Computed values

RbK6O2 (space group Ibam) was studied in r2SCAN+rVV10, where its hull distance equals 51 meV atom⁻¹, its E_coh equals 2.10 eV atom⁻¹ and its calculated density equals 1.22 g/cm^3.
Cs₆Po₂O (space group P3̄m1) was studied in r2SCAN+rVV10, where its hull distance equals 0.0 meV atom⁻¹, its E_coh equals 2.59 eV atom⁻¹, its calculated density equals 5.29 g/cm^3 and its formation energy with SOC equals -1.165 eV atom⁻¹.
Within DFT-r2SCAN, Ra₃CdSi₂O₈ (space group P3̄m1) is found to have a hull distance of 1 meV atom⁻¹, an E_coh of 5.57 eV atom⁻¹, a calculated density of 7.29 g/cm^3 and a formation energy with SOC of -2.889 eV atom⁻¹.
Within r2SCAN+U, Li4Ni3Mn3Te2O16 (space group Cm) is found to have a hull distance of 11 meV atom⁻¹, a calculated density of 5.11 g/cm^3 and a formation energy with SOC of -1.726 eV atom⁻¹.
Within DFT-r2SCAN, PbTcF6 (space group C2/m) is found to have a hull distance of 0.0 meV atom⁻¹, an E_coh of 4.31 eV atom⁻¹, a calculated density of 4.72 g/cm^3 and a formation energy with SOC of -2.463 eV atom⁻¹.
Within r2SCAN+rVV10, RbLaZnS₃ (space group Cmcm) is found to have a hull distance of 29 meV atom⁻¹, an E_coh of 4.42 eV atom⁻¹ and a calculated density of 3.88 g/cm^3.
K₄CuNi₃F₁₂ (space group Im3̄m) was studied in r2SCAN+U, where its hull distance equals 13 meV atom⁻¹ and its calculated density equals 4.00 g/cm^3.
Li₂CeCoO₄ (space group I4̄2m) was studied in r2SCAN+U, where its hull distance equals 82 meV atom⁻¹ and its calculated density equals 5.25 g/cm^3.
Zn₃In₂O₆ (space group P2₁/m) was studied in DFT-r2SCAN, where its hull distance equals 40 meV atom⁻¹, its E_coh equals 4.08 eV atom⁻¹ and its calculated density equals 6.29 g/cm^3.
Within r2SCAN+rVV10, Rb4K2BiSb (space group P-6m2) is found to have a hull distance of 3 meV atom⁻¹, an E_coh of 1.83 eV atom⁻¹, a calculated density of 3.34 g/cm^3 and a formation energy with SOC of -0.516 eV atom⁻¹.
Li₆UO₆ (space group R3̄m) was studied in DFT-r2SCAN, where its hull distance equals 0.0 meV atom⁻¹, its E_coh equals 5.03 eV atom⁻¹, its calculated density equals 4.20 g/cm^3 and its formation energy with SOC equals -2.589 eV atom⁻¹.
Within r2SCAN+rVV10, KNaPaCl6 (space group P-31c) is found to have a hull distance of 6 meV atom⁻¹, an E_coh of 4.15 eV atom⁻¹, a calculated density of 3.01 g/cm^3 and a formation energy with SOC of -2.279 eV atom⁻¹.
Within r2SCAN+rVV10, LaS₂Br₂ (space group C2/m) is found to have a hull distance of 122 meV atom⁻¹, an E_coh of 4.21 eV atom⁻¹ and a calculated density of 3.40 g/cm^3.
Within r2SCAN+rVV10, Rb₆CaTe₄ (space group P6₃mc) is found to have a hull distance of 0.0 meV atom⁻¹, an E_coh of 2.90 eV atom⁻¹, a calculated density of 3.49 g/cm^3 and a formation energy with SOC of -1.331 eV atom⁻¹.
C8H5MnO3 (space group P21/c) was studied in r2SCAN+rVV10, where its hull distance equals 308 meV atom⁻¹, its E_coh equals 5.35 eV atom⁻¹ and its calculated density equals 1.83 g/cm^3.
Within r2SCAN+rVV10, C₁₀H₂₀N₄O₄S (space group P1̄) is found to have a hull distance of 96 meV atom⁻¹, an E_coh of 4.44 eV atom⁻¹ and a calculated density of 1.48 g/cm^3.
SrReN₃ (space group C2/c) was studied in DFT-r2SCAN, where its hull distance equals 0.0 meV atom⁻¹, its E_coh equals 5.43 eV atom⁻¹, its calculated density equals 6.21 g/cm^3 and its formation energy with SOC equals -0.675 eV atom⁻¹.
Within DFT-r2SCAN, SrCuScSeS₂ (space group Cmcm) is found to have a hull distance of 24 meV atom⁻¹, an E_coh of 4.81 eV atom⁻¹ and a calculated density of 4.41 g/cm^3.
Ag₄CuF₆ (space group P4/mnc) was studied in r2SCAN+U, where its hull distance equals 50 meV atom⁻¹ and its calculated density equals 6.72 g/cm^3.
SbSe₂ (space group C2/m) was studied in r2SCAN+rVV10, where its hull distance equals 0.0 meV atom⁻¹, its E_coh equals 2.98 eV atom⁻¹, its calculated density equals 5.64 g/cm^3 and its formation energy with SOC equals -0.235 eV atom⁻¹.
Within r2SCAN+rVV10, Cs₄Na₂BiAs (space group P6̄m2) is found to have a hull distance of 28 meV atom⁻¹, an E_coh of 1.87 eV atom⁻¹, a calculated density of 4.20 g/cm^3 and a formation energy with SOC of -0.499 eV atom⁻¹.
AgRuF₆ (space group P3̄1c) was studied in DFT-r2SCAN, where its hull distance equals 0.0 meV atom⁻¹, its E_coh equals 3.65 eV atom⁻¹ and its calculated density equals 4.56 g/cm^3.
Within r2SCAN+rVV10, C₁₂H₁₄I₂N₂O₈ (space group P1̄) is found to have a hull distance of 579 meV atom⁻¹, an E_coh of 4.33 eV atom⁻¹, a calculated density of 2.30 g/cm^3 and a formation energy with SOC of -0.100 eV atom⁻¹.
Within r2SCAN+rVV10, ZrS2 (space group P63/mmc) is found to have a hull distance of 26 meV atom⁻¹, an E_coh of 5.81 eV atom⁻¹ and a calculated density of 3.44 g/cm^3. In the lab, ZrS2 (P-3m1) shows a cohesive energy of 5.98 eV per atom (heats of formation) and a density of 3.78 g/cm³.